crystal, space group, functional, remark, net moment per formula unit [μB]
Cu7AuIn8Te16, I-4, HSEsol, -, 0.00
Cs3NaV2Cl9, C2/m, r2SCAN+U+rVV10, -, 0.00
barium disulfide (BaS2), C2/c, r2SCAN+rVV10, -, 0.00
V3Ir2Pt, Imma, DFT (r2SCAN), -, 0.2
PdGa2Se4, I4/m, r2SCAN+rVV10, -, 0.00
CsCl-type PdIn, -, DFT (r2SCAN), -, 0.00
Na3N, P4/nmm, r2SCAN+rVV10, -, 0.00
RbCoO2, Pca21, PBE+U, -, 0.00
Mg18Zn8FeO27, C2/m, DFT (r2SCAN), the magnetic order is undecided, 4.00
K4Na5Lu9O18, P31m, DFT (r2SCAN), -, 0.00
HfMoTe4, Pmn21, r2SCAN+D4, -, 0.00
naldrettite (Pd2Sb), -, r2SCAN+rVV10, -, 0.00